Computed values

CaOsS3 [I4/mcm] / MACE-MPA-0 (machine-learned potential) / unit cell volume (20 atoms) 379.7 Å³ / volume per atom 18.98 Å³
Nb1 Ta2 W8 [C2/m, No. 12] / PBEsol / cell volume V (Z = 2) 355.0 Å³ / volume per atom 16.13 Å³
C1 Hf3 N3 Zr1 [Pmmm, No. 47] / r2SCAN / cell volume 95.48 Å³ / number of atoms in the cell 8 / volume per atom 11.94 Å³
Ga1 La2 Ni1 [Amm2, No. 38] / PBEsol / conventional cell volume 191.2 Å³ / number of atoms in the cell 8 / volume per atom 23.90 Å³
Pt3Cu2 [C2/m] / HISS / volume of the conventional unit cell 139.4 Å³ / number of atoms in the cell 10
Mn [R-3m] / r2SCAN / volume of the unit cell (hexagonal axes) 93.77 Å³ / number of atoms in the cell 9 / volume per atom 10.42 Å³
Cd5 S1 Se2 Te2 [R3m, No. 160] / HSE06 / unit cell volume (hexagonal axes) 732.2 Å³ / number of formula units Z 3
Ge1 Hf1 Si1 Ti1 [P21/m, No. 11] / PBEsol / volume of the conventional unit cell 130.0 Å³ / number of atoms in the cell 8 / volume per atom 16.24 Å³
Al3 Mg1 Sr1 [I-4m2, No. 119] / r2SCAN / unit cell volume 235.8 Å³ / number of atoms in the cell 10 / volume per atom 23.58 Å³
Au1 Cl1 [P42/ncm, No. 138] / r²SCAN+rVV10 / unit-cell volume 194.1 Å³ / number of atoms in the cell 8
Ca1 Fe1 Nd1 O4 [Cmc21, No. 36] / PBE+U / unit cell volume 367.6 Å³ / number of atoms in the cell 28
C12 Sn9 Ta7 Ti11 [Cm, No. 8] / r2SCAN / unit cell volume (Z = 2) 1131 Å³
Cu3 Mn1 Te4 [P-43m, No. 215] / r2SCAN (remark: doubtful) / unit cell volume (8 atoms) 199.5 Å³
Rh1 Se1 [Cmcm, No. 63] / r²SCAN+rVV10 / volume of the unit cell (Z = 4) 169.8 Å³ / volume per atom 21.22 Å³
SnSeO5 [C2/c] / HSE06 / unit cell volume (Z = 4) 406.7 Å³ / volume per atom 14.53 Å³
Ag1 Ge1 Ir1 Sr1 [P4/nmm, No. 129] / r2SCAN / unit cell volume 183.4 Å³ / number of atoms in the cell 8 / volume per atom 22.92 Å³